| Formula | Symmetry | Theory | Unit cell volume (Z = 2) [Å³] |
|---|---|---|---|
| CrRh | Pmma | DFT (r2SCAN) | 50.71 |